First-principles data

Formula	Space group	Method	Result
cubic CdF₂	-	LDA	unit-cell volume 147.2 Å³; number of atoms in the cell 12
VPdNi₂Ge₂	P4mm	SevenNet-l3i5 (machine-learned potential)	unit-cell volume (6 atoms) 81.17 Å³; volume per atom 13.53 Å³
LiNbO3-type ZnSnO₃	R3c	GGA-PBEsol	unit-cell volume (hexagonal axes, Z = 6) 337.0 Å³
K₇PuB₄₈	Pm3̄m	r²SCAN	unit-cell volume 590.2 Å³; number of formula units Z 1
Ta₄W₅Sn	R3̄m	r²SCAN	unit-cell volume (hexagonal axes) 513.3 Å³; number of formula units Z 3; volume per atom 17.11 Å³
Sr₆MnSc(BO₃)₆	P1̄	r2SCAN+U	unit-cell volume 383.0 Å³; number of formula units Z 1; volume per atom 11.97 Å³
ordered Ti₀.₂Zr₀.₈	I4/m	r²SCAN	unit-cell volume (10 atoms) 221.0 Å³
Ca2F3Cl	R3m	PET-MAD-S 1.6 (machine-learned potential)	unit-cell volume (hexagonal axes) 301.9 Å³; number of formula units Z 3